Calculated properties

compound  symmetry  theory  result
monoclinic NaFeCr4S8  Cm, #8  HSE06 hybrid DFT  calculated energy gap 1.03 eV
trigonal La3GeS2  P-3m1, #164  r²SCAN+rVV10  La 5d contribution to N(E_F) in states per eV per La atom 0.51; La 4f contribution to N(E_F) in states per eV per La atom 0.11; Ge 4s contribution to N(E_F) in states per eV per Ge atom 0.002; Ge 4p contribution to N(E_F) in states per eV per Ge atom 0.27; S 3p contribution to N(E_F) in states per eV per S atom 0.070